Simulation summary

PtAg8Au2 [Immm]; r²SCAN; colour CIELAB (L*): 86; colour CIELAB (a*): -1; colour CIELAB (b*): 8; colour CIELAB (C*): 8
Pt7Co [Fm-3m], at the lattice parameters of Ru7Co; HSE06; magnetic moment: 0.6 μB/atom
La3Mg2In [P4/mmm]; r²SCAN; bulk modulus: 35 GPa
Y2InPb3 [Cmmm]; r²SCAN; colour CIELAB (L*): 82; colour CIELAB (a*): 1; colour CIELAB (b*): 0.00; colour CIELAB (C*): 1
LaGaTe2 [R-3m]; r2SCANh; volume: 35 Å³/atom
Mg2ZnO3 [P-3m1]; PBEsol, with the gap widened to HSE06's; electronic permittivity with the gap widened to HSE06's: 3.4; static permittivity with the gap widened to HSE06's: 14.2
Hf2GeN4 [Pmma]; r²SCAN; magnetic moment: 0.0 μB/atom
glassy arsenic-tellurium-selenium (40 at.% As, 34 at.% Te and 26 at.% Se); r2SCAN+rVV10 (remark: a learned potential made the glass; its conductivities tend to be high); Cahill-Pohl minimum thermal conductivity at 300 K: 0.24 W/(m K); Cahill-Pohl minimum thermal conductivity at high temperature: 0.25 W/(m K); longitudinal speed of sound: 2.14 km/s; transverse speed of sound: 1.11 km/s